Calculated properties

| Crystal | Symmetry | Method | Remark | Magnetic moment per formula unit [μB] |
|---|---|---|---|---|
| La1 O6 Sr2 W1 | P-1 | r²SCAN+U | - | 0.00 |
| Fe3InC | Pm-3m | DFT (PBEsol) | another spin order may be lower | 3.22 |
| BaB2O4 (BBO) | Imma | DFT (r2SCAN) | - | 0.00 |
| Mn1 Pd2 Pt1 | P4/mmm | HSE03 | other calculations of this phase find no net moment | 5.12 |